rhombohedral BaMg2Ag2In2 (R-3m) | DFT (r2SCAN) | plasma energy: 4.62 eV | Fermi-surface rms average of vF: 7.74 ×10⁵ m/s | ρ0 × λ: 19.1 ×10⁻¹⁶ Ω m² | smallest principal plasma frequency: 2.25 eV | maximum plasma frequency: 5.43 eV | ρ × λ (best axis): 14.1 ×10⁻¹⁶ Ω m²
tetragonal VW2Si6 (I4/mmm), (110)-oriented surface, 4.5 Å film | optB88-vdW (remark: doubtful: it includes the strain energy of another functional's geometry) | surface energy per unit area: 2.2 J/m^2
cubic YMnF6 (Fm-3m) | DFT (r2SCAN) | net magnetic moment μ: 0.5 Bohr magnetons per atom
tetragonal Ag4NpO5 (I4/m) | DFT (r2SCAN) | minimum optical phonon frequency ω_min at the Γ point (imaginary modes negative): 53.09 cm^-1
tetragonal SrAg2BS4 (I-42m) | DFT (r2SCAN) | abs(CQ) for S: 19.0 MHz | highest nuclear quadrupole resonance frequency of sulfur: 9.57 MHz
cubic CuTi4Se8 (F-43m) | r²SCAN+rVV10 | K0: 63 GPa
rhombohedral BaSrSbCl (R3m) | DFT-PBEsol | C13: 17.52 GPa | C33: 23.41 GPa | C44: 15.36 GPa | ν (Hill average): 0.291 | longitudinal sound velocity vl (polycrystalline): 2.953 km/s | polycrystalline transverse sound velocity: 1.604 km/s
monoclinic NiInZrTe3 (P21/m) | r²SCAN+rVV10 | N_3d(EF) of Ni in states/(eV·Ni atom): 0.89 | N_5s(EF) of In in states/(eV·In atom): 0.13 | N_5p(EF) of In in states/(eV·In atom): 0.051 | N_4d(EF) of Zr in states/(eV·Zr atom): 0.50 | N_5s(EF) of Te in states/(eV·Te atom): 0.008 | N_5p(EF) of Te in states/(eV·Te atom): 0.30
tetragonal NaCdAsO4 (I-4), on the lattice of NaZnAsO4 | DFT-PBEsol | minimum optical phonon frequency ω_min at the Γ point (imaginary modes negative): 114.7 cm^-1 | ε∞ (isotropic average): 3.218 | long-wavelength index of refraction (isotropic average): 1.794 | linear birefringence (e-ray index minus o-ray index): 0.031
tetragonal LaAuGa3 (I-4m2) | DFT (r2SCAN) | lanthanum electric field gradient (Vzz): 2.29 ×10²¹ V/m² | quadrupole asymmetry parameter for lanthanum: 0.00 | abs(CQ) for La: 11.4 MHz | highest nuclear quadrupole resonance frequency of lanthanum: 2.44 MHz
tetragonal Zn5In2Se8 (I-4m2) | DFT (r2SCAN) | mh* (harmonic average over directions): 0.375 m₀
monoclinic CsRbSiSeS2 (C2/m) | r²SCAN+rVV10 | cesium electric field gradient (Vzz): 5.31 ×10²¹ V/m² | quadrupole asymmetry parameter for cesium: 0.91 | abs(CQ) for Cs: 0.440 MHz | highest nuclear quadrupole resonance frequency of cesium: 0.086 MHz | rubidium electric field gradient (Vzz): 2.97 ×10²¹ V/m² | quadrupole asymmetry parameter for rubidium: 0.63